Q: What does SevenNet-0 (machine-learned potential) give for Pb3S2Se (P-3m1, No. 164)?
A: The conventional cell volume is 168.5 Å³, the number of formula units Z is 1 and the volume per atom is 28.08 Å³.

Task: estimate the r2SCAN result for Ga2Rh2NiMn (Immm, No. 71).
Answer: unit cell volume 317.3 Å³ and number of atoms in the cell 24

Task: estimate the r2SCAN+rVV10 result for Mg2P2Se6 (C2/m, No. 12).
Answer: conventional cell volume 482.2 Å³, number of atoms in the cell 20 and volume per atom 24.11 Å³

Task: estimate the PBEsol result for NiF3 (R-3).
Answer: conventional cell volume (hexagonal axes) 256.3 Å³, number of formula units Z 6 and volume per atom 10.68 Å³

Q: What does PBE give for HfTiPb2O6 (P4/mmm, No. 123)?
A: The conventional cell volume (10 atoms) is 134.6 Å³ and the volume per atom is 13.46 Å³.

Q: What does PET-MAD-S 1.6 (machine-learned potential) give for Be4MgSSe4 (Imm2, No. 44)?
A: The volume of the conventional unit cell is 364.5 Å³ and the number of atoms in the cell is 20.

Q: What does PBEsol give for Tl2InBr4Cl (I4mm)?
A: The volume of the unit cell is 556.5 Å³ and the number of atoms in the cell is 16.

Q: What does r2SCAN+rVV10 give for NiGeTe4 (P2/m)?
A: The volume of the unit cell (Z = 1) is 153.4 Å³.

Q: What does r2SCAN give for MnScLaGe2 (I-4m2, No. 119)?
A: The cell volume V (10 atoms) is 217.9 Å³.

Task: estimate the PBEsol result for MoTa3 (Pmma, No. 51).
Answer: cell volume V 135.9 Å³, number of formula units Z 2 and volume per atom 16.99 Å³

Task: estimate the LDA result for Zn3P2 (Pn-3m, No. 224).
Answer: volume of the conventional unit cell 173.2 Å³ and number of formula units Z 2

Task: estimate the r2SCAN result for KAlO2 (I-42d).
Answer: conventional cell volume 229.4 Å³ and number of atoms in the cell 16

Task: estimate the r2SCAN+D4 result for Zn3Te2I2 (P-4m2, No. 115).
Answer: cell volume V (Z = 1) 224.5 Å³

Task: estimate the SevenNet-0 (machine-learned potential) result for A15 GaV3.
Answer: unit cell volume (Z = 2) 109.8 Å³ and volume per atom 13.72 Å³

Task: estimate the PBEsol result for NiNaTlF4 (I4mm, No. 107).
Answer: unit-cell volume 203.1 Å³ and number of formula units Z 2

Task: estimate the PBEsol result for Al2HgTe4 (I-4, No. 82).
Answer: cell volume V (14 atoms) 441.9 Å³

Q: What does r2SCAN+U give for MnNaF3 (Fdd2, No. 43)?
A: The conventional cell volume (80 atoms) is 1149 Å³ and the volume per atom is 14.36 Å³.

Task: estimate the MEAM (force field) result for FeCo (Imma, No. 74) (remark: doubtful: it relaxed to a cell whose proportions differ from the given one's by over 8%).
Answer: unit cell volume 185.1 Å³, number of atoms in the cell 16 and volume per atom 11.57 Å³

Q: What does r2SCAN+U give for GdY3Fe4O12 (Pm)?
A: The cell volume V (20 atoms) is 227.2 Å³.

Q: What does PET-OMAD-S (machine-learned potential) give for ScCN2F (Cmcm, No. 63)?
A: The unit cell volume is 205.8 Å³ and the number of formula units Z is 4.

Q: What does r2SCAN+rVV10 give for Zr4InS8 (R-3m, No. 166)?
A: The cell volume (hexagonal axes) is 971.5 Å³ and the number of formula units Z is 3.

Q: What does PBEsol give for Ga2MgSiO6 (P-6m2, No. 187)?
A: The unit-cell volume (10 atoms) is 100.4 Å³.

Task: estimate the r2SCAN result for Zn4Ir2Y (P42/mnm, No. 136).
Answer: cell volume (14 atoms) 230.3 Å³

Q: What does PBE give for Bi4CoFeTb12 (Pm, No. 6)?
A: The volume of the conventional unit cell is 508.0 Å³ and the number of formula units Z is 1.

Q: What does HSE06+D3 give for chalcopyrite MgSiAs2 (I-42d, No. 122)?
A: The cell volume (16 atoms) is 359.0 Å³.

Q: What does SevenNet-l3i5 (machine-learned potential) give for Lu3CuO6 (P-1)?
A: The unit-cell volume is 123.6 Å³, the number of atoms in the cell is 10 and the volume per atom is 12.36 Å³.

Q: What does r2SCAN give for Ni7B3 (P63mc)?
A: The cell volume (20 atoms) is 178.8 Å³.

Task: estimate the r2SCAN result for Y3CuTe5 (Cm).
Answer: conventional cell volume (18 atoms) 591.7 Å³ and volume per atom 32.87 Å³

Q: What does PET-OMat-S (machine-learned potential) give for Co4FeDy (P-6m2, No. 187)?
A: The conventional cell volume (Z = 1) is 83.17 Å³.

Task: estimate the rigid-ion Morse (force field) result for Sc4Ba3O9 (R-3, No. 148).
Answer: cell volume V (hexagonal axes) 699.9 Å³ and number of formula units Z 3

Task: estimate the r2SCAN result for AlGaTm (P-6m2, No. 187).
Answer: conventional cell volume 58.53 Å³ and number of atoms in the cell 3

Task: estimate the r2SCAN result for Zr2SbP (P63/mmc, No. 194).
Answer: conventional cell volume 170.4 Å³ and number of formula units Z 2